Calculated properties

- Mg5SeS4 (I4/mmm, tetragonal), electrons: r2SCAN with spin–orbit coupling Seebeck coefficient at 900 K (doping 1e+18 per cm³) -596 μV/K, Seebeck coefficient at 900 K (doping 1e+19 per cm³) -398 μV/K, Seebeck coefficient at 900 K (doping 1e+20 per cm³) -209 μV/K, Seebeck coefficient at 900 K (doping 1e+21 per cm³) -69 μV/K
- SrAg2GeSe2S2 (C2, monoclinic): DFT (r2SCAN) elastic constant (C44) 15.9 GPa, elastic constant (C55) 9.3 GPa, elastic constant (C66) 18.8 GPa, elastic constant (C15) 0.8 GPa, elastic constant (C25) -2.7 GPa, elastic constant (C35) 2.6 GPa
- TiCoBeGa (F-43m, cubic): hybrid DFT (HSE06) calculated band gap 0.77 eV
- R-3m Sb(0001) on F-43m BN(110): r2SCAN+rVV10 (remark: this method failed a lab check: work of separation) work of separation 0.28 J/m²
- Na2TlSbCl6 (R3, rhombohedral): r2SCAN+rVV10 energy above hull 40 meV/atom, cohesive energy 3.04 eV/atom, density 3.49 g/cm³, formation energy with spin-orbit coupling -1.489 eV/atom
- ZnPSe2S (P-1): r2SCAN+D3(BJ) lowest optical phonon at the zone centre (negative if imaginary) 49.96 cm⁻¹
- C10H10Br2Cl4N2O2U (C2/m, monoclinic): r2SCAN+rVV10 mean Bader charge (Cl) -0.67 e
- LiHg2InS4 (Pmn2_1, orthorhombic): DFT-PBEsol calculated smallest direct gap 0.876 eV
- layered perovskite K2ZnF4, electrons: HSE06 with spin–orbit coupling Seebeck coefficient at 600 K (doping 1e+18 per cm³) -499 μV/K, Seebeck coefficient at 600 K (doping 1e+19 per cm³) -303 μV/K, Seebeck coefficient at 600 K (doping 1e+20 per cm³) -128 μV/K
- LaCuInGa2 (Imm2, orthorhombic): DFT (r2SCAN) (remark: metallic, and in good metals electrons carry most of the heat) bulk over shear modulus 1.86, longitudinal sound speed 4.33 km/s, transverse sound speed 2.42 km/s, mean sound speed 2.70 km/s, Debye temperature 293 K, minimum lattice thermal conductivity 0.68 W/(m K)
- TiPtCuAu (I-4m2, tetragonal): DFT (r2SCAN) permittivity at 633 nm (ε1) 11, permittivity at 633 nm (ε2) 28
- Sr2CdRhO6 (P21/c): DFT (r2SCAN) field gradient Vzz (Rh) -0.40 ×10²¹ V/m², field gradient's asymmetry (Rh) 0.39
- CaMg(SO4)2 (P-3m1): DFT (r2SCAN) hydrostatic bulk modulus 78.8 GPa
- GaAlP2 (P-4m2, tetragonal), P-site vacancy, in the growth that favours it most: r2SCAN with HSE06 band edges (remark: further charges may be stable) formation energy with Fermi level at valence band top (charge +3) 1.22 eV, formation energy with Fermi level at valence band top (charge +2) 1.50 eV, formation energy with Fermi level at valence band top (charge +1) 1.70 eV, formation energy with Fermi level at valence band top (charge 0) 3.17 eV, formation energy with Fermi level at valence band top (charge -1) 4.73 eV, formation energy with Fermi level at valence band top (charge -2) 7.13 eV
- Sc6TeSe2 (P2_1/c, monoclinic): DFT (r2SCAN) formation energy -0.96 eV/atom
- SrMgNi4 (F-43m, cubic): DFT (r2SCAN) interband ε2 (3 eV) 8.7, interband ε2 (5 eV) 5.6
- LiGdAuAl (F-43m, cubic): DFT (r2SCAN) largest spin moment within a sphere 7.11 μB
- La2CoSi (R3m), neutral Si interstitial, 28-atom cell, from the pure elements: DFT (r2SCAN) formation energy -0.91 eV
- C5H15Cl2NPW (P-1, triclinic): r2SCAN+rVV10 field gradient Vzz (P) -6.47 ×10²¹ V/m², field gradient's asymmetry (P) 0.22
- chalcopyrite CuBS2, B-site vacancy: hybrid DFT (HSE06) transition level above valence band (+1/0) 0.48 eV, transition level below conduction band (+1/0) 2.28 eV
- Ta4CN3 (Pm-3m, cubic): DFT (r2SCAN) ratio of the second-greatest to the greatest of the three principal plasma energies 1, share of sunlight that a flat surface absorbs 11 %, transmittance of daylight through a film 10 nm thick 31 %, plasmonic quality −ε1/ε2 at 633 nm 2.77, reflectance at 633 nm 88 %, contrast of the reflectance between polarisations at 633 nm 0 points
- K2LuGaO4 (P2/m): DFT (r2SCAN) calculated band gap 2.99 eV
- KBi2CuS4 (Cmc21), K on Bi's site, site 4a at 0 0.38 0.83, in the growth that favours it most: r2SCAN with HSE06 band edges (remark: further charges may be stable) formation energy with Fermi level in mid gap 1.04 eV
- CaIn2N2 (R-3m, rhombohedral): DFT (r2SCAN) bulk over shear modulus 3.00, longitudinal sound speed 4.89 km/s, transverse sound speed 2.35 km/s, mean sound speed 2.64 km/s, Debye temperature 314 K, minimum lattice thermal conductivity 0.85 W/(m K)
- CrSi2(10-10) (P6_222) on a Xe(110) (Fm-3m) substrate: r2SCAN+rVV10 shortest distance across 2.80 Å
- La2Rh2O7 (Fd-3m, cubic): DFT (r2SCAN) plasma frequency 1.47 eV, rms Fermi velocity 1.99 ×10⁵ m/s, resistivity times mean free path 47.7 ×10⁻¹⁶ Ω m², spin polarisation of current -100 %
- FrCmSe2 (R-3m): r2SCAN+rVV10 electrons per atom (filled shells, Cm 6d) 1.8, electrons per atom (filled shells, Cm 5f) 7.1, band centre from the valence band top (filled shells, Cm 5f) -2.44 eV, electrons per atom (filled shells, Se 4p) 4.8, band centre from the valence band top (filled shells, Se 4p) -1.47 eV
- Ba3Si2As4 (C2/c, monoclinic): hybrid DFT (HSE06) calculated band gap 1.36 eV
- Mg2TiRh3 (P4/mmm): DFT (r2SCAN) plasma frequency 4.40 eV, rms Fermi velocity 5.87 ×10⁵ m/s, resistivity times mean free path 15.8 ×10⁻¹⁶ Ω m², lowest plasma frequency 4.35 eV, highest plasma frequency 4.43 eV, resistivity times mean free path along best axis 15.5 ×10⁻¹⁶ Ω m²
- Sr3ZnNiO6 (R-3c, rhombohedral), at 300 K: r2SCAN+U frequency below which heat is carried in 100 nm grains (50%) 80 cm-1, frequency below which heat is carried in 100 nm grains (90%) 253 cm-1
- InAl2N3 (Cmc2_1, orthorhombic): DFT (r2SCAN) scattering efficiency of the strongest Raman line above 50 cm⁻¹ 136.9 10⁻⁹ per cm and steradian, scattering efficiency of all the Raman lines above 50 cm⁻¹, longitudinal ones aside 560.2 10⁻⁹ per cm and steradian, share of the strongest Raman line in the spectrum's area 24 %, highest vibration at Γ, without the longitudinal shift 724 cm⁻¹
- Ta2Pd (I4/mmm, tetragonal): PET-OMat-S (machine-learned potential) lowest optical phonon at the zone centre (negative if imaginary) 84.19 cm⁻¹